Computed values

ScPtP in P21/m; r2SCAN; Im ε_inter at ħω = 3 eV: 18; Im ε_inter at ħω = 5 eV: 9.2
Ni5 P2 Sc1 in Immm; r2SCAN; product of resistivity and electron mean free path along the least favourable axis: 18.3 ×10⁻¹⁶ Ω m²; degree of spin polarization of the current: 45 %
Br6 Cs1 Nb1 in C2/c; r2SCAN+rVV10; electron DOS effective mass: 5.1 m_e; conduction band effective density of states Nc at 300 K: 2.9e+20 cm^-3; energy separation to the next conduction band: 0.00 eV; hole effective mass mp*: 3.4 m_e; mh* (DOS): 8.6 m_e; effective valence band density of states (300 K): 6.3e+20 cm^-3
Ga5 O12 Y3 in Ia-3d; G0W0 with the Bethe-Salpeter equation (from r2SCAN); computed optical band gap (G0W0-BSE): 5.74 eV; lowest direct exciton energy (G0W0+BSE): 5.74 eV; computed Eb of the optical-gap exciton: 0.30 eV; vs measured: band gap 6.6 eV (garnet, 298 K)